C6F6 [P21/c] | rVV10 | volume of the unit cell: 284.0 Å³ | number of formula units Z: 2
PdSO<sub>4</sub> (palladium sulfate) [#84] | DFT (r2SCAN) | volume of the unit cell (Z = 2): 164.4 Å³ | volume per atom: 13.70 Å³
YPt<sub>2</sub>Sn [#194] | DFT (r2SCAN) | volume of the unit cell (Z = 2): 161.4 Å³ | volume per atom: 20.17 Å³
Fe4CoZn4 [I4/mmm] | DFT (r2SCAN) | volume of the unit cell (Z = 2): 223.6 Å³
TiNb2S6 [Cm] | optB86b-vdW | volume of the unit cell (Z = 2): 347.4 Å³
V3CP [Cmcm] | DFT (PBE) | volume of the unit cell: 227.2 Å³ | number of atoms in the cell: 20 | volume per atom: 11.36 Å³
TaNbVN<sub>3</sub> [#6] | DFT (PBE) | volume of the unit cell: 122.9 Å³ | number of formula units Z: 2 | volume per atom: 10.24 Å³
Na<sub>4</sub>SeS [#123] | PET-OMat-S (machine-learned potential) | volume of the unit cell: 151.1 Å³ | number of formula units Z: 1
TiNbMoZn [P4mm] | DFT (LDA) | volume of the unit cell (4 atoms): 60.88 Å³
Hf3Zr3Ru4Ir2 [P4/mmm] | DFT (r2SCAN) | volume of the unit cell: 207.0 Å³ | number of atoms in the cell: 12 | volume per atom: 17.25 Å³
Ag<sub>2</sub>InGaS<sub>4</sub> [#121] | hybrid DFT (HSE06) | volume of the unit cell (16 atoms): 370.9 Å³
W2Mo3 [C2/m] | EAM (force field) | volume of the unit cell: 158.2 Å³ | number of formula units Z: 2